DFT-r2SCAN predicts that In1 Ti3 [Pm3̄m] has a mean spins with what they induce (Ti) of 1.54 μB.
DFT-r2SCAN predicts that Mn4 Ru1 Ta5 [P4/mmm] has a volume of 14.4 Å³ per atom.
DFT-r2SCAN gives Ca2 Cu3 Ge4 Pd1 [P4̄m2] a colour CIELAB (L*) of 85, a colour CIELAB (a*) of -4, a colour CIELAB (b*) of 27 and a colour CIELAB (C*) of 27.
DFT-r2SCAN predicts that Nb1 Pb1 S2 [P6₃/mmc] has a colour CIELAB (L*) of 69, a colour CIELAB (a*) of -2, a colour CIELAB (b*) of -3 and a colour CIELAB (C*) of 4.